Computed values

HISS+SOC run on V3N2 (R-3c) finished: cell volume V (hexagonal axes, 30 atoms) = 280.9 Å³
r²SCAN run on MgCd2O3 (Cc) finished: cell volume (24 atoms) = 350.6 Å³, volume per atom = 14.61 Å³
HSE06+D3(BJ) run on H5AsCl2 (Imm2) finished: unit cell volume = 300.6 Å³, number of formula units Z = 2
vdW-DF2 run on ScCu2Si2 (I4/mmm) finished: volume of the unit cell (10 atoms) = 157.5 Å³
r²SCAN run on Ba3Lu4O9 (R3) finished: cell volume V (hexagonal axes) = 780.2 Å³, number of formula units Z = 3, volume per atom = 16.25 Å³
GGA-PBEsol run on Ti5Nb (Pmm2) finished: unit-cell volume (6 atoms) = 99.83 Å³
PET-OMAD-S+D3(BJ) (machine-learned potential) run on N (C2/c) finished: volume of the conventional unit cell = 185.1 Å³, number of atoms in the cell = 8
EAM (force field) run on PdNi (R-3m) finished: conventional cell volume (hexagonal axes) = 79.22 Å³, number of atoms in the cell = 6
r²SCAN run on Cs6B2SO5 (Pm) finished: conventional cell volume = 466.6 Å³, number of atoms in the cell = 14
PET-OMat-S (machine-learned potential) run on CrFePt2 (C2/m) finished: volume of the conventional unit cell (32 atoms) = 425.8 Å³
PET-OMat-S (machine-learned potential) run on Mn4NiZn5 (Cmmm) finished: unit-cell volume (Z = 2) = 265.8 Å³
r²SCAN run on Y2Pd2In (Cmmm) finished: volume of the conventional unit cell (Z = 2) = 225.3 Å³
r2SCAN+D4 run on HgCH3Cl (P21/m) finished: cell volume (12 atoms) = 194.8 Å³
HSE06+D3(BJ) run on HfSHCl (R3m) finished: conventional cell volume (hexagonal axes) = 188.1 Å³, number of formula units Z = 3
HSE run on Sc2ZnO4 (R3m) finished: unit-cell volume (hexagonal axes, Z = 3) = 258.7 Å³
r²SCAN run on CsKRbIrH6 (F-43m) finished: volume of the unit cell = 668.9 Å³, number of atoms in the cell = 40, volume per atom = 16.72 Å³
GGA-PBE run on CsNaCl2 (R-3m) finished: volume of the conventional unit cell (hexagonal axes) = 390.5 Å³, number of formula units Z = 3
GGA-PBE run on In2Ga3As4Sb (Cm) finished: unit cell volume = 550.2 Å³, number of formula units Z = 2
r²SCAN run on LiSi2 (I4/mcm) finished: volume of the conventional unit cell (Z = 4) = 168.1 Å³
r²SCAN run on Th3GeO8 (I-42m) finished: unit-cell volume = 340.3 Å³, number of formula units Z = 2
r²SCAN run on SrSnO3 (P21/c) finished: volume of the conventional unit cell (20 atoms) = 279.2 Å³
GGA-PBEsol run on WNb3C2N2 (Pm) finished: volume of the conventional unit cell (Z = 1) = 85.72 Å³, volume per atom = 10.72 Å³
r2SCAN+rVV10 run on Ca3MgSe4 (Cmmm) finished: volume of the conventional unit cell (Z = 2) = 390.4 Å³
GGA-PBE run on SbGaP2 (P3m1) finished: unit cell volume = 208.0 Å³, number of formula units Z = 2
r²SCAN run on TiCu2Al (P4/mmm) finished: cell volume V (Z = 1) = 54.21 Å³
r2SCAN+rVV10 run on Sr2SBr2 (R-3m) finished: cell volume (hexagonal axes, 15 atoms) = 487.4 Å³, volume per atom = 32.50 Å³
HSE run on Zn5S2SeTe2 (Cm) finished: volume of the unit cell (20 atoms) = 478.9 Å³
SCAN+rVV10 run on HfZr2PtS8 (P2/m) finished: volume of the conventional unit cell = 257.5 Å³, number of atoms in the cell = 12
GGA-PBEsol run on LaOs2Si2 (I4/mmm) finished: volume of the unit cell = 174.7 Å³, number of formula units Z = 2, volume per atom = 17.47 Å³
GGA-PBEsol run on Zr4AlGe (I422) finished: volume of the unit cell (Z = 2) = 238.0 Å³
GGA-PBEsol run on Mg2ZnO3 (Immm) finished: volume of the conventional unit cell = 126.0 Å³, number of atoms in the cell = 12
r2SCAN+U run on KCu3Co4Mn2O12 (P321) finished: unit cell volume = 252.1 Å³, number of formula units Z = 1